Computed values

The (102) surface of AgCuAl2S4 (space group I-42m) (ending in S over AgCuAl2S2) was studied in DFT-r2SCAN, where its out-of-plane displacement of outer sulfur atoms (positive away from the slab centre) equals 0.39 angstrom.